{"compound": "AuCl8FeLi4", "space_group": "Cmmm", "method": "r2SCAN+U", "maximum local magnetic moment [μB]": 4.02, "saturation magnetisation μ_0M_s [T]": 0.00, "ferromagnetic stabilization energy relative to the lowest competing magnetic order [meV per magnetic atom]": -10.7}
{"compound": "LaTl2", "space_group": "Imma", "method": "r²SCAN", "magnetic moment [μB/atom]": 0.11}